DFT results

With DFT (r2SCAN), we obtain for the (102) surface of La3C3Cl2 (space group P21/c) (ending in La over LaC2Cl) an azimuthally averaged tensile surface stress of 1.2 N/m. Calculations on CaAl$_{2}$Te$_{4}$ (space group P4/nbm) (calculated at 600 K) with r2SCAN+rVV10 yield a 100 × F$_{cubic}$/F$_{harmonic}$ at classical thermal displacements of 25, a percentage of the inverse lifetime of heat-carrying phonons due to four-phonon collisions of 20 and a percentage of κ$_{lat}$ carried by phonon coherences of 15. Calculations on ZrNbP (space group Pnma) with DFT (r2SCAN) yield a rigidity modulus of 107 GPa, an elastic modulus of 268 GPa, a lateral contraction ratio ν of 0.25, a density of 6.97 g cm⁻³, a bulk modulus B of 180 GPa and a universal anisotropy index (5G_V/G$_{R}$ + K$_{V}$/K$_{R}$ − 6) of 0.25. In the lab, Si3N4 (Fd-3m) shows a band gap of 5.05 eV (γ, spinel). With hybrid DFT (HSE06), we obtain for gamma-Si3N4 (space group Fd-3m) a calculated band gap E$_{g}$ of 4.79 eV.